r2SCAN meta-GGA gives monoclinic Ca$_8$Au$_2$Al (C2/m) an intraband plasma frequency of 2.21 eV, an RMS Fermi velocity of 3.20 ×10⁵ m/s, a ρ$_{0λ}$ product of 34.5 ×10⁻¹⁶ Ω m², a plasma frequency along the direction where it is lowest of 2.05 eV, a maximum Drude plasma frequency of 2.30 eV and a best-axis ρλ of 32.4 ×10⁻¹⁶ Ω m². r2SCAN meta-GGA predicts that orthorhombic Cu$_6$AuGa$_2$ (Immm) has an intraband plasma frequency of 6.53 eV, an RMS Fermi velocity of 8.67 ×10⁵ m/s, a ρ$_{0λ}$ product of 10.6 ×10⁻¹⁶ Ω m², a plasma frequency along the direction where it is lowest of 5.70 eV, a maximum Drude plasma frequency of 7.70 eV and a best-axis ρλ of 8.21 ×10⁻¹⁶ Ω m². r2SCAN meta-GGA gives cubic PtIn$_7$GeO$_8$ (F$\bar{4}$3m) an intraband plasma frequency of 1.51 eV, an RMS Fermi velocity of 2.70 ×10⁵ m/s and a ρ$_{0λ}$ product of 59.0 ×10⁻¹⁶ Ω m². r2SCAN meta-GGA gives monoclinic Mn$_2$RhIr$_6$ (C2/m) an intraband plasma frequency of 3.09 eV, an RMS Fermi velocity of 2.40 ×10⁵ m/s, a ρ$_{0λ}$ product of 13.8 ×10⁻¹⁶ Ω m², a plasma frequency along the direction where it is lowest of 2.90 eV, a maximum Drude plasma frequency of 3.30 eV and a best-axis ρλ of 12.4 ×10⁻¹⁶ Ω m². r2SCAN meta-GGA predicts that monoclinic Ba$_3$PtSn$_3$ (C2/m) has an intraband plasma frequency of 2.41 eV, an RMS Fermi velocity of 3.91 ×10⁵ m/s, a ρ$_{0λ}$ product of 36.0 ×10⁻¹⁶ Ω m², a plasma frequency along the direction where it is lowest of 1.35 eV, a maximum Drude plasma frequency of 2.87 eV and a best-axis ρλ of 24.4 ×10⁻¹⁶ Ω m². r2SCAN meta-GGA predicts that CaGeP (P4/nmm) has an intraband plasma frequency of 4.45 eV, an RMS Fermi velocity of 8.35 ×10⁵ m/s, a ρ$_{0λ}$ product of 22.6 ×10⁻¹⁶ Ω m², a plasma frequency along the direction where it is lowest of 2.40 eV, a maximum Drude plasma frequency of 5.18 eV and a best-axis ρλ of 17.6 ×10⁻¹⁶ Ω m². r2SCAN meta-GGA predicts that tetragonal Ba$_2$ScMg$_3$Sn$_4$ (P$\bar{4}$m2) has an intraband plasma frequency of 3.90 eV, an RMS Fermi velocity of 7.46 ×10⁵ m/s, a ρ$_{0λ}$ product of 31.3 ×10⁻¹⁶ Ω m², a plasma frequency along the direction where it is lowest of 1.12 eV, a maximum Drude plasma frequency of 4.72 eV and a best-axis ρλ of 23.2 ×10⁻¹⁶ Ω m². r2SCAN+rVV10 gives Ca3YSe4 (Cmmm) an intraband plasma frequency of 3.43 eV, an RMS Fermi velocity of 6.85 ×10⁵ m/s, a ρ$_{0λ}$ product of 29.0 ×10⁻¹⁶ Ω m², a plasma frequency along the direction where it is lowest of 3.21 eV, a maximum Drude plasma frequency of 3.68 eV and a best-axis ρλ of 26.1 ×10⁻¹⁶ Ω m².